First-principles data

Task: estimate the HSE06 result for olivine-type Ca₂GeO₄.
Answer: total spin moment per formula unit 0.00 μB

Q: What does r²SCAN give for Pt4Ge5 (space group Pnma)?
A: The total magnetic moment is 0.00 μB/formula unit.

Q: What does r²SCAN+U give for NaSr6Ni3O12 (space group R32)?
A: The total spin moment per formula unit is 1.00 μB.

Q: What does PBE give for Fe2C (space group Pnnm)?
A: The magnetic moment per formula unit is 3.16 μB.